HSE predicts that La2PtPb3 in Imm2 has a unit cell volume of 361.6 Å³ and a number of atoms in the cell of 12.
r²SCAN+rVV10 predicts that AuCa2N in Cmcm, no. 63 has a unit cell volume (Z = 4) of 309.8 Å³.
PBE0 gives Br2Fe in P-3m1, no. 164 a unit cell volume of 88.17 Å³, a number of formula units Z of 1 and a volume per atom of 29.39 Å³.
r²SCAN+rVV10 gives CdSe5Zn4 in I-4, no. 82 a unit cell volume of 470.0 Å³ and a number of formula units Z of 2.
r²SCAN gives zincblende SiSn a unit cell volume of 217.7 Å³, a number of atoms in the cell of 8 and a volume per atom of 27.21 Å³.
PET-OMat-S (machine-learned potential) predicts that Co3Ir2Si5 in P4/mmm, no. 123 has a unit cell volume (10 atoms) of 118.5 Å³.
r²SCAN gives SrEu(CO3)2 in P3m1 a unit cell volume of 129.4 Å³ and a number of atoms in the cell of 10.
GGA-PBEsol predicts that AgAl5Ni4 in P4/mmm, no. 123 has a unit cell volume (Z = 1) of 125.5 Å³.